DFT results

compound	symmetry	functional	result
CrFeNi	I4mm	DFT (r2SCAN)	mean Bader basin volume (Cr) 10.8 Å³; mean Bader basin volume (Fe) 12.0 Å³; mean Bader basin volume (Ni) 12.9 Å³
ZrNi4In	F-43m	DFT (r2SCAN)	mean Bader basin volume (Zr) 13.2 Å³; mean Bader basin volume (Ni) 12.8 Å³; mean Bader basin volume (In) 16.5 Å³
Zr2TiPd4As4	Pm	DFT (r2SCAN)	mean Bader basin volume (Zr) 13.9 Å³; mean Bader basin volume (Ti) 10.9 Å³; mean Bader basin volume (Pd) 18.3 Å³; mean Bader basin volume (As) 20.9 Å³
Cr2CoIr5	Amm2	DFT (r2SCAN)	mean Bader basin volume (Cr) 8.9 Å³; mean Bader basin volume (Co) 10.3 Å³; mean Bader basin volume (Ir) 15.8 Å³